First-principles data

crystal & space group & theory & result \\
\hline
Ge3C & R3m & PBE & volume of the unit cell (hexagonal axes) 213.8 Å³; number of formula units Z 3 \\
SrTh3Bi4 & Cmmm & r2SCAN & volume of the unit cell 563.4 Å³; number of atoms in the cell 16 \\
Ir3Ni2GeSi4 & Amm2 & PBEsol & volume of the unit cell 275.5 Å³; number of formula units Z 2 \\
Al2TeSe & R3m & PET-OMAD-S+D3(BJ) (machine-learned potential) & volume of the unit cell (hexagonal axes) 622.8 Å³; number of formula units Z 6 \\
CuTlO2 & P63/mmc & PET-MAD-S 1.6 (machine-learned potential) & volume of the unit cell 122.2 Å³; number of atoms in the cell 8 \\
Ca2Pd4SiGeAs2 & Amm2 & r2SCAN-L & volume of the unit cell 373.0 Å³; number of atoms in the cell 20 \\
ZrAu3 & Pmmn & PBEsol & volume of the unit cell (8 atoms) 142.2 Å³ \\
CuAlO2 & P3m1 & PBE & volume of the unit cell (Z = 1) 45.77 Å³ \\
BiRh2IrO6 & Cmmm & r2SCAN & volume of the unit cell (Z = 2) 237.0 Å³ \\
Ta3V2CN4 & P3m1 & BEEF-vdW & volume of the unit cell 102.6 Å³; number of formula units Z 1 \\
Mg3PdPt12 & P4/mmm & r2SCAN & volume of the unit cell (16 atoms) 242.4 Å³ \\
Na2SnZrTe4 & P2/m & PBEsol & volume of the unit cell 237.4 Å³; number of atoms in the cell 8; volume per atom 29.68 Å³ \\
FeB-type YNi & Pnma & r2SCAN+D3 & volume of the unit cell 157.8 Å³; number of atoms in the cell 8; volume per atom 19.72 Å³ \\
W2AgRh & Pmm2 & PET-OMat-S (machine-learned potential) & volume of the unit cell (Z = 1) 62.57 Å³ \\
Co3Al4 & I4/mmm & rVV10 & volume of the unit cell (Z = 2) 178.7 Å³ \\
MnGe4Se2Te3 & I4mm & PBE & volume of the unit cell (20 atoms) 502.0 Å³ \\
CSi7 & P-4m2 & GFN1-xTB (tight binding) & volume of the unit cell (Z = 1) 150.5 Å³; volume per atom 18.82 Å³ \\
Ca2RuSbO6 & P21/c & r2SCAN & volume of the unit cell (Z = 2) 236.6 Å³; volume per atom 11.83 Å³ \\
SrCa2Nb3O9 & P-3m1 & optPBE-vdW & volume of the unit cell (Z = 1) 197.9 Å³; volume per atom 13.19 Å³ \\
TiTaSi2 & P4/mmm & PET-OMat-S (machine-learned potential) & volume of the unit cell (4 atoms) 67.32 Å³ \\
Y3Cu2 & Cmmm & SOGGA & volume of the unit cell (Z = 2) 230.0 Å³ \\
GaB2Sb3 & P3m1 & HSE06 & volume of the unit cell 127.3 Å³; number of atoms in the cell 6; volume per atom 21.22 Å³ \\
Si11GeN16 & P1 & r2SCAN & volume of the unit cell (28 atoms) 296.3 Å³; volume per atom 10.58 Å³ \\
Sc2NbPt6Ni3 & C2/m & MS-B86bl & volume of the unit cell 348.5 Å³; number of formula units Z 2 \\